compound  space group  case  method  remark  surface IP [eV]
double perovskite Ba2YSbO6  Fm-3m  (100) surface, ending in O over 2 Ba, from the bulk band edges  HSE  -  5.0
BaSm₂PtO₅  No. 127  (101) facet, outermost layer Sm, subsurface 2 O, from the bulk band edges  HSE  4f levels left out  4.9
TiGeO4  Cmmm  (100) surface, ending in O over TiGeO2, from the bulk band edges  HSE  -  8.6
PbP₇  No. 14  (100) facet, outermost layer P, subsurface P and Pb, from the bulk band edges  r²SCAN  -  5.4
PbCd₂O₄  No. 55  (111) facet  r²SCAN  -  6.2
C₁₂H₁₂HoNaO₁₂  No. 20  (001) facet, outermost layer O, subsurface O and O, from the bulk band edges  HSE  4f levels left out  7.6
In2Ga3AsSb4  R3m  (11-20) surface, 4.4 Å film  HSEsol  -  5.3
half-Heusler TiIrSb  F-43m  (110) surface, ending in TiIrSb over TiIrSb, from the bulk band edges  r²SCAN  -  4.5
SrRuTaO₆  No. 149  (0001) facet, outermost layer half a plane of Sr, subsurface 3 O, from the bulk band edges  r²SCAN  -  4.2